Calculated properties

compound  symmetry  functional  remark  result
Zr2TiPd  Cmcm  r2SCAN meta-GGA  -  volume of the conventional unit cell (Z = 4) 316.2 Å³
L10 NiCu  P4/mmm  GGA-PBE  -  volume of the conventional unit cell (2 atoms) 22.54 Å³
InCuSnBi  P3m1  MACE-MPA-0 (machine-learned potential)  -  unit cell volume (Z = 1) 105.5 Å³
PdPtF6  R-3  GGA-PBE  -  unit cell volume (hexagonal axes, 24 atoms) 339.8 Å³
W2SiN  P2  GGA-PBEsol  -  volume of the conventional unit cell 50.75 Å³; number of formula units Z 1; volume per atom 12.69 Å³
PaTiAsH  P4/nmm  r2SCAN meta-GGA  -  volume of the conventional unit cell 128.0 Å³; number of atoms in the cell 8
face-centered cubic lead  -  B3LYP  -  unit cell volume (4 atoms) 132.5 Å³; volume per atom 33.13 Å³
ZnAu2Sn  Fm-3m  r²SCAN+rVV10  -  cell volume V 297.0 Å³; number of atoms in the cell 16; volume per atom 18.56 Å³
Ca8AgPd3  P422  MACE-MPA-0 (machine-learned potential)  -  cell volume (Z = 1) 347.2 Å³; volume per atom 28.93 Å³
PuBr2Cl5  C2/m  r²SCAN+rVV10  -  cell volume V (16 atoms) 529.0 Å³
wurtz-stannite Cu2MgSiS4  -  PBE0  -  volume of the conventional unit cell (Z = 2) 303.2 Å³
Fe2Mn3  I4/mmm  GGA-PBE  not the ground state  volume of the conventional unit cell (10 atoms) 111.2 Å³
Mn2Co3Pt3  P-4m2  GGA-PBE  -  cell volume (8 atoms) 106.3 Å³
Pb3HfTi2O9  P4mm  LDA+U  -  unit cell volume (15 atoms) 189.1 Å³
BiAsO3  Pc  r²SCAN+D4  -  cell volume V 309.2 Å³; number of atoms in the cell 20
Cs2CdSnTeSe3  Cmc21  SevenNet-l3i5 (machine-learned potential)  -  unit cell volume 1210 Å³; number of atoms in the cell 32
Sr2ZrO2Te2  I4/mmm  HSE06 hybrid DFT  -  unit cell volume (Z = 2) 324.5 Å³; volume per atom 23.18 Å³
Ag7Ga3  C2/m  r2SCAN meta-GGA  -  conventional cell volume 337.8 Å³; number of atoms in the cell 20
α-quartz germanium dioxide  P3121  BEEF-vdW  -  cell volume V (9 atoms) 130.3 Å³
In2AsSb  Ima2  GGA-PBEsol  -  unit-cell volume 1005 Å³; number of formula units Z 8
BaInAs  Pnma  SevenNet-0 (machine-learned potential)  -  cell volume (12 atoms) 400.5 Å³; volume per atom 33.38 Å³
Sr2WCrO6  P4/mmm  DFT-LDA  -  unit cell volume 115.9 Å³; number of formula units Z 1
CoNiTi2O6  R3  GGA-PBE  -  conventional cell volume (hexagonal axes, Z = 3) 309.9 Å³
In2AlB3N6  P-6  rev-vdW-DF2  -  volume of the unit cell 153.0 Å³; number of formula units Z 1